Simulation summary

At the r2SCAN level, Gd2Ge2OSc2 (I4/mmm) shows an imaginary part of the interband dielectric function at 0.5 eV of 31, an imaginary part of the interband dielectric function at 0.75 eV of 23, an imaginary part of the interband dielectric function at 1 eV of 17, an imaginary part of the interband dielectric function at 1.25 eV of 14, an imaginary part of the interband dielectric function at 1.5 eV of 15 and an imaginary part of the interband dielectric function at 2 eV of 16.

According to r2SCAN, In5Sb3SnTe (P1) (under uniaxial strain of -1.2% in the [010] direction) has a softest optical mode frequency at q = 0 (negative if unstable) of 47.12 cm-1.